Calculated properties

crystal, symmetry, system, functional, remark, result
Cd2AsCl2, P21/c, self-trapped hole (STH), r2SCAN+rVV10, no self-trapped carrier was found, polaron stabilization energy 0.00 eV
AgPt2Ca3, Cmmm, -, r2SCAN meta-GGA, -, Ca–Pt nearest-neighbor distance 2.97 Å; Ca–Ag nearest-neighbor distance 3.06 Å
ordered BeTe0.5S0.5, I-42d, -, r2SCAN meta-GGA, -, shear modulus μ 54 GPa; tensile modulus 131 GPa
TaPd2, Immm, "W substituting for Pd, 1 in 18", r2SCAN meta-GGA, -, density of states within about 0.4 eV of the Fermi energy 0.630 states/eV per atom
Ti4CAs2N, P-3m1, -, r2SCAN meta-GGA, -, electron occupation of the 3d subshell per titanium atom 2.8; DOS-weighted average of E − E_F over occupied Ti 3d states -2.61 eV; electron occupation of the 2p subshell per carbon atom 3.4; DOS-weighted average of E − E_F over occupied C 2p states -3.33 eV; electron occupation of the 4s subshell per arsenic atom 1.6; DOS-weighted average of E − E_F over occupied As 4s states -11.33 eV
glassy Te0.3333O0.6667, -, "H interstitial defect (H_i), site average at E_F = E_v, μ from the H2 molecule", HSE06 hybrid DFT, this method failed its lab check; a learned potential made the glass, formation energy of the defect with charge +1 -2.77 eV; formation energy of the defect with charge 0 0.30 eV; formation energy of the defect with charge -1 2.20 eV
Sm2GeB2O8, Pbcn, -, r2SCAN meta-GGA, without LO-TO splitting, maximum zone-center phonon frequency (no LO-TO splitting) 1153 cm-1
Gd6O(CO3)6(OH)4, P3, -, r2SCAN meta-GGA, -, theoretical E_g 4.27 eV
PaDySe4, C2/m, -, r2SCAN+rVV10, -, E_f -1.76 eV atom⁻¹
AlRbCsF6, P3m1, -, r2SCAN meta-GGA, -, worst-axis ρ_0λ 172 ×10⁻¹⁶ Ω m²; spin polarization of the current -100 %
rhombohedral KPrO2(0001) with a hexagonal MoTe2(0001) overlayer, -, -, r2SCAN+rVV10, -, work per unit area to separate the interface into two free surfaces 0.29 J/m²; minimum distance across the interface d_min 3.71 Å; interface dipole barrier 2.39 eV
Sn2Pt2Ca, P21/m, -, r2SCAN meta-GGA, -, DOS at E_F with SOC 0.40 per eV per atom